DFT results

Ca(H2PO4)2·H2O (P-1), (010) surface, ending in H over half a plane of O, H, O, H and O, from the bulk band edges by r²SCAN+rVV10 => surface ionization energy 7.82 eV
Ag2ScInS4 (I-4) by AM05+SOC (remark: doubtful: it includes the strain energy of another functional's geometry) => excess enthalpy over a mechanical mixture of I-42d AgInS2 and I-42d AgScS2 7.104 meV atom⁻¹
tetragonal CeOsGe3 (No. 107) by DFT (r2SCAN) => resistivity × MFP, worst axis 26.5 ×10⁻¹⁶ Ω m²
trigonal Tl3CdMn2Cl9 (No. 164) by r²SCAN+U+rVV10 => density-of-states mass of conduction electrons 0.39 m₀, NC (300 K) 6.1e+18 per cm³, ΔE to next CB (same spin) 0.78 eV, effective mass (holes) 4.7 m₀, effective hole mass for density of states calculations 13 m₀, valence band effective density of states Nv at room temperature 1.1e+21 per cm³
trigonal MgZn7S7Se (No. 156) by PET-MAD-S 1.6 (machine-learned potential) => ΔEf -1.06 eV atom⁻¹
monoclinic Na3ScRh2O6 (No. 12) by DFT (r2SCAN) => zz component of the Sc electric-field-gradient tensor in its principal axis system 2.44 ×10²¹ V/m², EFG asymmetry (Sc) 0.08, Sc quadrupolar coupling constant CQ (absolute value) 13.0 MHz, frequency of the uppermost Sc NQR line 2.78 MHz, zz component of the Rh electric-field-gradient tensor in its principal axis system -1.40 ×10²¹ V/m², EFG asymmetry (Rh) 0.01
monoclinic La2CoMnO6 (No. 12) by r²SCAN+U => depth of the other spin channel's band edge below the valence band maximum 0.18 eV, E_CBM(opposite spin) − E_CBM 0.74 eV
monoclinic AgMnTe2 (No. 11) by r²SCAN+rVV10 => zz component of the Ag electric-field-gradient tensor in its principal axis system -4.77 ×10²¹ V/m², EFG asymmetry (Ag) 0.28, zz component of the Mn electric-field-gradient tensor in its principal axis system -0.57 ×10²¹ V/m², EFG asymmetry (Mn) 0.85, Mn quadrupolar coupling constant CQ (absolute value) 4.54 MHz, frequency of the uppermost Mn NQR line 1.23 MHz
orthorhombic Sc6Zn5Ge (No. 65) by DFT (r2SCAN) => interband contribution to ε2 at 0.5 eV 22, interband contribution to ε2 at 0.75 eV 7.2, interband contribution to ε2 at 1 eV 11, interband contribution to ε2 at 1.25 eV 21, interband contribution to ε2 at 1.5 eV 27, interband contribution to ε2 at 2 eV 21
triclinic C18H26K2N2O4S4 (No. 2) by r²SCAN+rVV10 shifted to the HSE06 gap => absorption threshold for vertical transitions at α = 1 μm⁻¹ 3.88 eV, theoretical energy difference ΔE (absorption onset minus band gap) 0.03 eV, absorption threshold for vertical transitions at α = 10 μm⁻¹ 4.49 eV, coefficient of direct absorption for 589 nm light 0.00 per μm, maximum theoretical PV efficiency for a 0.5-micrometer-thick absorber (direct absorption only) 0.1 %
orthorhombic NaCa2MoF8 (No. 65) by r²SCAN+U => E_hull 40 meV atom⁻¹, ρ 3.23 g/cm³
rhombohedral Sb2Te3(0001)/pyrochlore-type La2Zr2O7(110) interface by r²SCAN+rVV10 => interface separation energy 0.26 J m-2, minimum atom–atom distance between film and substrate 3.21 angstrom, interface dipole potential step ΔV -0.02 eV